Computed values

crystal; space group; functional; result
Y2Ag2ZrTiS8; No. 12; r²SCAN; "unit-cell volume 639.7 Å³; number of formula units Z 2"
La2O3; No. 167; DFT-LDA; "unit-cell volume (hexagonal axes, Z = 6) 500.1 Å³; volume per atom 16.67 Å³"
Ni9SnSi2; No. 123; r²SCAN; "unit-cell volume 133.3 Å³; number of formula units Z 1"
YMgF5; No. 15; GGA-PBEsol; "unit-cell volume 393.1 Å³; number of formula units Z 4"